Simulation summary

- Tl2SnCl5F (I4mm): r²SCAN+rVV10 formation energy -1.5 eV per atom
- K6Na3AlSb4 (potassium sodium aluminum antimonide) (P63/mmc, no. 194), at a temperature of 300 K: r²SCAN+rVV10 lattice thermal conductivity 0.77 W/(m K), isotopically pure lattice thermal conductivity 0.77 W/(m K), lattice thermal conductivity in 100 nm grains 0.62 W/(m K), lattice thermal diffusivity 0.64 mm²/s, isochoric heat capacity 1.21 MJ/(m³ K), heat capacity weighted anharmonic linewidth percent of frequency 3.4
- TaN(11-20) [P-6m2] deposited on cubic ZrO2(110): r²SCAN+rVV10 with HSE06 band edges (remark: this method failed a lab check: a barrier's change between two metals on one substrate) electron barrier 0.787 eV, hole barrier 4.21 eV
- Ta3B4 (tantalum boride) (Immm, no. 71), at a temperature of 600 K: DFT-r2SCAN median free path (heat carriers) 52 nm, median speed (heat carriers) 3.1 km/s, median lifetime (heat carriers) 17 ps
- Bi6MgNb3O18 (bismuth magnesium niobium oxide) (P1, no. 1), (100) facet, O-terminated, with Bi beneath and, on the other side, O-terminated, with O, Bi and MgO2 beneath: DFT-r2SCAN mean surface energy 0.86 J/m², mean tensile surface stress averaged over directions -0.3 N/m
- KGaAl2Br8 (potassium gallium aluminum bromide) (R-3, no. 148): r²SCAN+rVV10 mean Bader basin volume (K) 25.2 Å³, mean Bader basin volume (Ga) 24.9 Å³, mean Bader basin volume (Al) 5.3 Å³, mean Bader basin volume (Br) 40.7 Å³
- CsPb2PuO6 (R3): r²SCAN+U mean Bader basin volume (Cs) 35.8 Å³, mean Bader basin volume (Pb) 24.8 Å³, mean Bader basin volume (Pu) 13.0 Å³, mean Bader basin volume (O) 16.3 Å³
- NpSi3 (neptunium silicide) (P4/mmm, no. 123), +1.6% (001) biaxial strain: DFT-PBEsol lattice constant a 4.038 Å, lattice constant c 3.894 Å, density 8.401 g/cm³, mean distance to the nearest neighbour 2.805 Å, shortest distance from Np to its first shell of neighbours 2.805 Å, longest distance from Np to its first shell of neighbours 2.856 Å
- AgSnSe2 (silver tin selenide) (R-3m, no. 166): DFT-HSE06 bulk modulus in HSE06 64 GPa, shear modulus in HSE06 27 GPa, Young's modulus in HSE06 71 GPa
- Bi3SbO7 (P-1, no. 2), H interstitial defect, in the growth limit that most favours this defect: r²SCAN with HSE06 band edges formation energy with Fermi level at valence band top (charge +1) -1.34 eV, formation energy with Fermi level at valence band top (charge -1) 4.22 eV
- Zn2WO4 (C2/c), Li on Zn's site: DFT-HSE06 transition level above valence band (+1/-1) 1.01 eV, transition level below conduction band (+1/-1) 0.86 eV
- Cu3SbS4 (P-43m, no. 215): optB88-vdW formation energy -0.3 eV per atom; vs experimental value: Cu3SbS4 (I-42m): formation enthalpy = -200 kJ/mol, or -0.259 eV/atom (298 K, EMF)
- Hf-Ni-Au compound Hf3Ni2Au3 (P-62m, no. 189): DFT-r2SCAN plasma frequency 3.81 eV, rms Fermi velocity 3.87 ×10⁵ m/s, resistivity times mean free path 14.5 ×10⁻¹⁶ Ω m², lowest plasma frequency 2.58 eV, highest plasma frequency 5.50 eV, resistivity times mean free path along best axis 7.92 ×10⁻¹⁶ Ω m²
- Zn15RhTe16 (zinc rhodium telluride) (I-43m, no. 217): r²SCAN+rVV10 bulk modulus 53 GPa
- BaSc2S4 (Pnma), at 300 K: DFT-r2SCAN median free path (heat carriers) 31 nm, median speed (heat carriers) 2.8 km/s, median lifetime (heat carriers) 10 ps
- ordered Cs0.5Rb2.5AuBr2 (C2/m, no. 12): DFT-r2SCAN (remark: without LO-TO splitting) highest zone-center phonon 90 cm⁻¹
- RaSr2F6 (radium strontium fluoride) (I4/mmm, no. 139): DFT-r2SCAN nearest neighbours (Sr–F) 2.54 Å, nearest neighbours (Ra–F) 2.71 Å
- BaPdCl4 (Pbcn): r²SCAN+rVV10 elastic constant (C11) 44.1 GPa, elastic constant (C12) 18.0 GPa, elastic constant (C13) 24.1 GPa, elastic constant (C22) 60.6 GPa, elastic constant (C23) 20.0 GPa, elastic constant (C33) 37.4 GPa
- Zr-Au-Ga compound Zr3Au4Ga2 (C2/m, no. 12): DFT-r2SCAN states at the Fermi level 0.41 per eV per atom
- Ti-V-Pt compound TiV2Pt (Ama2, no. 40): DFT-r2SCAN resistivity times mean free path along worst axis 25.1 ×10⁻¹⁶ Ω m²
- Hf4C3S (R-3m, no. 166): DFT-r2SCAN permittivity at 633 nm (ε1) -0.81, permittivity at 633 nm (ε2) 10
- Bi5MnFe4O15 (bismuth manganese iron oxide) (P1, no. 1): r²SCAN+U electron density of states mass 10 m_e, effective density of conduction states at 300 K 8.5e+20 per cm³, distance to the next conduction band of its spin 0.63 eV, distance to the conduction bottom of the other spin 0.04 eV, hole mass 11 m_e, hole density of states mass 6.8 m_e
- Sr2Mn(CO3)F5 (P21/c, no. 14): r²SCAN+U volume 13 Å³ per atom
- Mn-Pd-Au compound MnPd2Au5 (Pbam, no. 55): DFT-r2SCAN largest spin moment within a sphere 4.32 μB, mean spin splitting in the top 1 eV of filled states 0.030 eV, mean spin splitting in the bottom 1 eV of empty states 0.077 eV, largest spin polarisation of a current 6 %, best other order less best altermagnet 3.9 meV per magnetic atom
- Ti-Co-Pt compound Ti2Co3Pt3 (Pmmm, no. 47): DFT-r2SCAN interband ε2 (3 eV) 26, interband ε2 (5 eV) 7.6
- Ca2TeO5 (Pna21, no. 33), temperature: 300: Boltzmann equation in PET-MAD, on a structure that the potential relaxed and DFT didn't mean lattice thermal conductivity at 300 K by the Boltzmann equation in a learned potential 1.07 W/(m K), lattice thermal conductivity in its best direction at 300 K by the Boltzmann equation in a learned potential 1.15 W/(m K), lattice thermal conductivity in its worst direction at 300 K by the Boltzmann equation in a learned potential 0.94 W/(m K), ratio of the best direction's lattice thermal conductivity to the worst's at 300 K by the Boltzmann equation in a learned potential 1.23, mean lattice thermal conductivity with one isotope of each element at 300 K by the Boltzmann equation in a learned potential 1.07 W/(m K), mean width of the phonons, as a share of their frequency, at 300 K by the Boltzmann equation in a learned potential 7.07 %
- Li3GaAl2O6 (lithium gallium aluminum oxide) (C2/m, no. 12): DFT-r2SCAN volume 8 Å³ per atom
- LaBrClI (P-1, no. 2), (2+2) SL: DFT-HSE06 density 4.880 g/cm³, mean distance to the nearest neighbour 3.061 Å, lattice constant a 7.741 Å, lattice constant b 8.215 Å, lattice constant c 9.054 Å, mean distance from Br to its 3 nearest neighbours 3.110 Å
- In(101) deposited on trigonal La2O3(0001): r²SCAN+rVV10 with HSE06 band edges (remark: this method failed a lab check: a barrier's change between two metals on one substrate) electron barrier 2.06 eV, hole barrier 3.22 eV
- Ba4AlNbO8 (barium aluminum niobium oxide) (P21/c, no. 14): r²SCAN shifted to the HSE06 gap refractive index at long wavelengths 1.94, electronic permittivity 3.76, refractive index at 589 nm 1.98, birefringence at long wavelengths 0.025, birefringence at 589 nm 0.027, Abbe number 35
- W-Mn-Fe-Ga compound WMnFeGa (F-43m, no. 216): OFR2 formation energy -0.1 eV per atom
- HfNI/WTeS van der Waals heterostructure: r²SCAN+rVV10 binding energy 16.81 meV/Å², spacing 3.545 Å, interface dipole -0.115 eV